| compound | symmetry | case | theory | remark | result | measured |
|---|---|---|---|---|---|---|
| Bi2 Mn1 O6 Ti1 | P1 | - | r2SCAN+U | - | maximum local magnetic moment 4.02 μ_B; saturation magnetization 0.00 T; ferromagnetic stabilization energy relative to the lowest competing magnetic order -14 meV per magnetic atom | - |
| Li2GeO3 | Cmc21 | - | r2SCAN meta-GGA | - | C44 55.9 GPa; C55 46.6 GPa; C66 37.8 GPa | - |
| Cl6 Cr1 Mg1 Sn1 | Cc | - | r2SCAN+U+rVV10 | - | saturation magnetization 0.21 T | - |
| wurtz-stannite Cu2MnSiS4 | - | - | r2SCAN meta-GGA | - | convex hull distance ΔE_hull 0.0 meV/atom; cohesive energy Ec 4.15 eV per atom; mass per unit volume 3.82 g/cm³ | density 3.8 g/cm³ (orthorhombic) |
| silicon dioxide (SiO2) | Pnnm | - | r2SCAN meta-GGA | - | VB1–VB2 splitting 0.00 eV | - |
| Rh1 Sn8 Y4 | Pmm2 | - | r2SCAN meta-GGA | - | volume 25.4 Å^3/atom | - |
| β-Ga2O3 | C2/m | N on O's site next to interstitial Ga | HSE06 hybrid DFT | - | trap level Et − Ev (+2/0) 4.15 eV; trap depth Ec − Et (+2/0) 0.03 eV | - |
| norsethite barium magnesium carbonate | R-3m | holes in the valence band | r2SCAN+SOC | - | Seebeck coefficient S at T = 600 K and doping concentration 1e+18 cm⁻³ 693 uV/K; Seebeck coefficient S at T = 600 K and doping concentration 1e+19 cm⁻³ 495 uV/K; Seebeck coefficient S at T = 600 K and doping concentration 1e+20 cm⁻³ 299 uV/K; Seebeck coefficient S at T = 600 K and doping concentration 1e+21 cm⁻³ 124 uV/K | - |
| Co1 La1 Sr1 Y2 | P4/mmm | neutral Y-on-Sr antisite (Y_Sr), 30-site supercell | r2SCAN meta-GGA | - | density of states within about 0.4 eV of the Fermi energy 1.132 states/eV per atom | - |
| Ag3 Au1 In2 | Amm2 | - | DFT (PBEsol) | - | density of states within about 0.2 eV of the Fermi energy 0.289 states/eV per atom; Voigt–Reuss–Hill shear modulus 19.69 GPa; polycrystalline Young's modulus (Hill) 55.42 GPa; orientationally averaged unscreened plasma frequency 7.771 eV; mean ρ0 × λ over crystal directions 10.03 10⁻¹⁶ Ω m²; Hill-averaged Poisson ratio 0.407 | - |
| O8 Sn1 Ti3 | Immm | Ti-site vacancy (V_Ti), 2a position with (x, y, z) = (0, 0, 0) | HSE06 hybrid DFT | By its imaginary polar vibration the perfect crystal would distort at 0 K, and these numbers are for the undistorted form | trap level Et − Ev (-1/-4) 1.18 eV; trap depth Ec − Et (-1/-4) 2.20 eV | - |
| stannite-type Cu2ZnSiTe4 | - | Tb on Cu's site | HSE06 hybrid DFT | further charges may be stable | zero-phonon line for electron capture in charge state +1 0.60 eV; reorganization energy for electron capture by the q = +1 defect 0.37 eV; average phonon energy for electron capture in charge state +1 16 meV; Huang–Rhys factor (lower bound) for electron capture in the +1 charge state 24.0; classical electron capture barrier for charge state +1 0.04 eV | - |
| Cu2 Ga1 Ti1 | Fm-3m | - | r2SCAN-L | - | density of states within about 0.2 eV of the Fermi energy 0.420 states/eV per atom; average Fermi velocity 4.948 10⁵ m/s | - |
| Cl6 Fr2 Tl1 Y1 | Fm-3m | - | r2SCAN+rVV10 | - | calculated band-gap energy 4.42 eV | - |
| Hf1 Nb1 Pd1 | P4/nmm | - | HISS | - | calculated band-gap energy 0.00 eV | - |
| Fe1 Ni1 Se2 | P-4m2 | - | rVV10 | not the ground state | bulk modulus K 37 GPa | - |
| Au6 Ba2 Ga1 Zn1 | R-3m | - | DFT (PBEsol) | - | density of states within about 0.2 eV of the Fermi energy 0.416 states/eV per atom; Voigt–Reuss–Hill shear modulus 19.55 GPa; polycrystalline Young's modulus (Hill) 53.94 GPa; elastic stiffness constant C11 115.5 GPa; elastic stiffness constant C12 60.30 GPa; elastic stiffness constant C13 58.70 GPa | - |
| Br2 Cl1 V1 | Cmcm | - | r2SCAN+U+rVV10 | - | b-axis hole mass mh,b 4.7 m₀; hole effective mass along c 5.0 m₀; hole mass along the a-axis 6.3 m₀ | - |
| BeAg2TiSe4 | I-4 | - | HSE06 hybrid DFT | - | calculated band-gap energy 1.99 eV | - |
| manganese diboride (MnB2) | Immm | - | r2SCAN meta-GGA | - | calculated band-gap energy 0.00 eV | MnB2 (P6/mmm): band gap 0 eV (a metal, no gap) |
| C1 Ga2 Hf6 | P4/mmm | keeping the Ti6Ga2C lattice | HSE06 hybrid DFT | - | density of states within about 0.2 eV of the Fermi energy 0.480 states/eV per atom | - |
| As6 Ba2 O11 | P1 | - | r2SCAN meta-GGA | - | largest phonon frequency in the Brillouin zone 852 cm-1; maximum longitudinal phonon frequency at the Gamma point 852 cm-1; mean phonon frequency 319 cm-1; TD derived from the average phonon frequency 612 K; largest phonon band gap 60 cm-1; vibrational zero-point energy 59.3 meV/atom | - |
| Np1 Se3 | P21/m | - | r2SCAN+rVV10 | - | interlayer slip barrier per unit area 2.51 meV/Å²; interlayer slip barrier (harder-to-shear interface if there are two) 2.51 meV/Å² | - |
| F1 In1 Li2 O2 | P-3m1 | - | PET-OMAD-S (machine-learned potential) | without LO-TO splitting | highest Γ-point phonon frequency 551 cm-1 | - |